DFT results

compound; theory; interface separation energy [J m-2]; shortest interatomic distance across the interface [Å]; interface dipole potential step ΔV [eV]
I-4 ZnIn2Se4(100) on P4/nmm ThOS(001); r2SCAN+rVV10; 0.35; 2.64; 0.35
CaO (100) (Fm-3m)/LaN (100) (Fm-3m) interface; r2SCAN+rVV10; 0.531; 2.82; -0.601